Sc4ZrIn5 (P4/mmm) was studied in r2SCAN, where its energy above hull equals 0.0 meV/atom, its cohesive energy equals 3.91 eV/atom, its states at Fermi level equals 0.50 per eV per atom, its unenhanced Sommerfeld coefficient equals 11.9 mJ/(mol K²) and its density equals 6.33 g/cm³.

IrPdZnIn (F-43m) was studied in r2SCAN, where its energy above hull equals 63 meV/atom, its cohesive energy equals 4.13 eV/atom, its states at Fermi level equals 0.42 per eV per atom, its unenhanced Sommerfeld coefficient equals 3.96 mJ/(mol K²), its density equals 12.86 g/cm³ and its formation energy with spin-orbit coupling equals -0.343 eV/atom.

Ta3Nb2Ru (Imma) was studied in r2SCAN, where its energy above hull equals 14 meV/atom, its cohesive energy equals 7.38 eV/atom, its states at Fermi level equals 0.77 per eV per atom, its unenhanced Sommerfeld coefficient equals 10.86 mJ/(mol K²), its density equals 13.42 g/cm³ and its formation energy with spin-orbit coupling equals -0.218 eV/atom.

Ba5Mg4Ga (P4/mmm) was studied in r2SCAN, where its energy above hull equals 50 meV/atom, its cohesive energy equals 2.10 eV/atom, its states at Fermi level equals 0.75 per eV per atom, its unenhanced Sommerfeld coefficient equals 17.7 mJ/(mol K²) and its density equals 3.54 g/cm³.

κ-Zr9Mo4S was studied in r2SCAN, where its energy above hull equals 26 meV/atom, its cohesive energy equals 5.78 eV/atom, its states at Fermi level equals 0.85 per eV per atom, its unenhanced Sommerfeld coefficient equals 27.9 mJ/(mol K²) and its density equals 7.19 g/cm³.

Mo4AlGeC2 (P-6m2) was studied in r2SCAN, where its energy above hull equals 96 meV/atom, its cohesive energy equals 5.76 eV/atom, its states at Fermi level equals 0.53 per eV per atom, its unenhanced Sommerfeld coefficient equals 9.92 mJ/(mol K²) and its density equals 7.94 g/cm³.

CeGeO (I4/mmm) was studied in r2SCAN, where its energy above hull equals 73 meV/atom, its cohesive energy equals 5.79 eV/atom, its states at Fermi level equals 0.27 per eV per atom, its unenhanced Sommerfeld coefficient equals 1.89 mJ/(mol K²) and its density equals 6.48 g/cm³.

BaRuGaP (P4/nmm) was studied in r2SCAN, where its energy above hull equals 123 meV/atom, its cohesive energy equals 4.41 eV/atom, its states at Fermi level equals 0.31 per eV per atom, its unenhanced Sommerfeld coefficient equals 2.92 mJ/(mol K²) and its density equals 5.84 g/cm³.

Within r2SCAN, Y2WCrC3 (Cm) is found to have an energy above hull of 40 meV/atom, a cohesive energy of 6.43 eV/atom, a states at Fermi level of 0.42 per eV per atom, an unenhanced Sommerfeld coefficient of 7.00 mJ/(mol K²), a density of 7.47 g/cm³ and a formation energy with spin-orbit coupling of -0.348 eV/atom.

Zr4Fe2In5 (P2/m) was studied in r2SCAN, where its energy above hull equals 42 meV/atom, its cohesive energy equals 4.32 eV/atom, its states at Fermi level equals 0.46 per eV per atom, its unenhanced Sommerfeld coefficient equals 11.9 mJ/(mol K²) and its density equals 7.71 g/cm³.

Within r2SCAN, LaAuAl4 (Cmcm) is found to have an energy above hull of 94 meV/atom, a cohesive energy of 4.13 eV/atom, a states at Fermi level of 0.26 per eV per atom, an unenhanced Sommerfeld coefficient of 3.72 mJ/(mol K²), a density of 6.16 g/cm³ and a formation energy with spin-orbit coupling of -0.526 eV/atom.

LaNiRu2Ga4 (R-3m) was studied in r2SCAN, where its energy above hull equals 79 meV/atom, its cohesive energy equals 4.52 eV/atom, its states at Fermi level equals 0.56 per eV per atom, its unenhanced Sommerfeld coefficient equals 10.48 mJ/(mol K²) and its density equals 8.33 g/cm³.

La3AuAl3Sn2 (P-62m) was studied in r2SCAN, where its energy above hull equals 113 meV/atom, its cohesive energy equals 4.31 eV/atom, its states at Fermi level equals 0.48 per eV per atom, its unenhanced Sommerfeld coefficient equals 10.17 mJ/(mol K²), its density equals 6.74 g/cm³ and its formation energy with spin-orbit coupling equals -0.707 eV/atom.

Within r2SCAN, LaFe4Ga8 (I4/mmm) is found to have an energy above hull of 52 meV/atom, a cohesive energy of 3.72 eV/atom, a states at Fermi level of 0.39 per eV per atom, an unenhanced Sommerfeld coefficient of 11.8 mJ/(mol K²) and a density of 7.63 g/cm³.

Within r2SCAN, Ag4Zn2Ga (Cmmm) is found to have an energy above hull of 69 meV/atom, a cohesive energy of 2.44 eV/atom, a states at Fermi level of 0.30 per eV per atom, an unenhanced Sommerfeld coefficient of 4.97 mJ/(mol K²) and a density of 8.80 g/cm³.

ZrRh4Zn2Si (P4/mmm) was studied in r2SCAN, where its energy above hull equals 0.0 meV/atom, its cohesive energy equals 5.19 eV/atom, its states at Fermi level equals 0.19 per eV per atom, its unenhanced Sommerfeld coefficient equals 3.68 mJ/(mol K²) and its density equals 9.79 g/cm³.